## Ba6Au2As in #58
DFT (r2SCAN) results
formation energy: -0.7 eV/atom